Calculated properties

* CuSrSbOSe$_{2}$ (P2$_{1}$/m), selenium vacancy defect (VSe), 2e Wyckoff site, (x, y, z) = (0.12, 0.25, 0.86): r2SCAN with HSE06 band edges (remark: further charges may be stable) trap level E$_{t}$ − E$_{v}$ (0/2+) 0.92 eV, trap depth E$_{c}$ − E$_{t}$ (0/2+) 0.94 eV
* Al$_{2}$Ge$_{2}$O$_{7}$ (C2/c), magnesium dopant on an aluminum site (MgAl): r2SCAN with HSE06 band edges trap level E$_{t}$ − E$_{v}$ (2+/3+) 0.66 eV, trap depth E$_{c}$ − E$_{t}$ (2+/3+) 4.96 eV, acceptor ionization energy (-/0) 1.36 eV, trap depth E$_{c}$ − E$_{t}$ (-/0) 4.26 eV